Calculated properties

formula, space group, method, net magnetic moment μ [μ_B/atom]
Ti2Ge, I4/mmm, r2SCAN meta-GGA, 0.00
Li2GaGe, P-3m1, DFT (PBEsol), 0.00